* potassium copper gold chloride K2CuAuCl6 [P2_1, no. 4]: r2SCAN+rVV10 volume of the conventional unit cell (20 atoms) 492.2 Å³
* vacancy-ordered double perovskite potassium hexabromostannate [Fm-3m, no. 225]: r2SCAN+rVV10 unit-cell volume (Z = 4) 1156 Å³
* manganese iron cobalt antimonide Mn3FeCo4Sb2 [I4/mmm, no. 139]: r2SCAN meta-GGA volume of the unit cell (20 atoms) 293.0 Å³
* PoTeSe4 [P2/m, no. 10]: r2SCAN+D3(BJ) cell volume V (Z = 2) 342.4 Å³, volume per atom 28.53 Å³
* CoNiSi4 [R-3m]: GGA-PBEsol volume of the conventional unit cell (hexagonal axes) 227.6 Å³, number of atoms in the cell 18
* Ti-Ag compound Ti2Ag3 [C2/m, no. 12]: r2SCAN meta-GGA cell volume V (10 atoms) 171.9 Å³
* Sr-Rh-Ga compound SrRhGa3 [I4mm, no. 107]: GGA-PBEsol conventional cell volume (Z = 2) 197.9 Å³
* indium gallium arsenide InGa2As3 [P6_3mc, no. 186]: GGA-PBEsol cell volume 294.5 Å³, number of formula units Z 2, volume per atom 24.54 Å³
* lithium zinc phosphide [Cmc2_1, no. 36]: r2SCAN meta-GGA unit cell volume 179.7 Å³, number of formula units Z 4, volume per atom 14.98 Å³
* CrB-type calcium monosilicide: PBE+D3(BJ) unit-cell volume (8 atoms) 181.8 Å³
* Ge3P4 [P-43m, no. 215]: HSE06 hybrid DFT unit cell volume 142.4 Å³, number of atoms in the cell 7
* cesium trichlorocuprate(II) [C222_1, no. 20]: BLYP+D3 unit cell volume (Z = 8) 1159 Å³
* Cu-Ru-Al compound Cu4RuAl5 [P4/mmm, no. 123]: PET-OMat-S (machine-learned potential) unit cell volume (Z = 1) 133.3 Å³
* chromium nickel phosphide CrNiP2 [P6_3/mmc, no. 194]: r2SCAN meta-GGA cell volume V (8 atoms) 100.4 Å³
* L12 LaTl3: PET-OMat-S (machine-learned potential) cell volume V 118.1 Å³, number of atoms in the cell 4
* barium titanium tin oxide Ba2TiSnO6 [Fm-3m, no. 225]: GGA-PBE unit cell volume (Z = 4) 555.3 Å³, volume per atom 13.88 Å³